Computed values

| Compound | Space group | Functional | Remark | Result |
|---|---|---|---|---|
| ordered Ba0.5Sr0.5Mg0.5Zn0.5 | F-43m | DFT-r2SCAN | - | optical absorption per unit volume of a small spherical particle in water between 400 and 700 nm 34 μm²/μm³; optical absorption per unit volume of a small spherical particle in water between 700 and 1350 nm 8.7 μm²/μm³ |
| WAl | P4/nmm | DFT-r2SCAN | - | ΔHf -0.12 eV atom⁻¹ |
| BaSr3O3 | Imm2 | BEEF-vdW | doubtful | electron band mass 0.32 mₑ |
| SrYAgIn | F-43m | DFT-r2SCAN | - | compression modulus 48 GPa |